Computed values

Crystal; Symmetry; Functional; Result
intermetallic SrMg2Al2; No. 139; PET-MAD-S 1.6 (machine-learned potential); lowest optical phonon at the zone centre (negative if imaginary) 24.19 cm⁻¹
ZnInAsTe; No. 160; r2SCAN+rVV10; "electron density of states mass 0.058 m_e; effective density of conduction states at 300 K 3.5e+17 per cm³; distance to the next conduction band 1.36 eV; hole mass 0.48 m_e; hole density of states mass 1.4 m_e; effective density of valence states at 300 K 4.3e+19 per cm³"